Simulation summary

r2SCAN+rVV10 gives SnNb2O7 in C2/c a volume of the conventional unit cell (40 atoms) of 477.6 Å³. PET-MAD-S 1.6 (machine-learned potential) gives HfTaZr2Si4 in Pmmm a unit cell volume of 139.9 Å³, a number of atoms in the cell of 8 and a volume per atom of 17.49 Å³. GGA-PBEsol predicts that Mg2PtO4 in Pbam has a unit cell volume (14 atoms) of 142.9 Å³. MACE-MPA-0 (machine-learned potential) predicts that Nb2TaCN2 in Amm2 has a volume of the conventional unit cell of 134.0 Å³ and a number of atoms in the cell of 12.